[r²SCAN] Cu5LuS4 in P21/m: unit-cell volume = 332.0 Å³, number of formula units Z = 2, volume per atom = 16.60 Å³
[MACE-MPA-0 (machine-learned potential)] Zn4Pd4Ba3 in I-43m: unit-cell volume = 535.4 Å³, number of formula units Z = 2
[CHGNet 0.3.0 (machine-learned potential)] PbRuO3 in Pm-3m: unit-cell volume = 64.01 Å³, number of formula units Z = 1
[PET-MAD-S 1.6 (machine-learned potential)] Zr3HfO8 in Amm2: unit-cell volume = 270.0 Å³, number of atoms in the cell = 24, volume per atom = 11.25 Å³
[HSE06+D3] HgZn2S3HCl in P21/m: unit-cell volume (Z = 2) = 326.7 Å³, volume per atom = 20.42 Å³
[SCAN] In2GaAs2Sb in Imm2: unit-cell volume (12 atoms) = 339.7 Å³
[r2SCAN+rVV10] TiSi2O6 in C2/c: unit-cell volume (Z = 4) = 414.4 Å³, volume per atom = 11.51 Å³
[r²SCAN] Au4Rh3Ru in C222: unit-cell volume = 248.0 Å³, number of formula units Z = 2, volume per atom = 15.50 Å³